{"compound": "Yb2BaSi3O10", "space_group": "P21/m, monoclinic", "method": "r2SCAN", "energy above the hull (EAH) [meV per atom]": 0.0, "atomization energy per atom [eV atom⁻¹]": 6.33, "theoretical density [g/cc]": 5.69, "E_form (SOC) [eV atom⁻¹]": -3.315}